First-principles data

KPuO2 in P63/mmc
functional: r²SCAN
site moments (Pu): 4.40 μB
site moments (O): -0.05 μB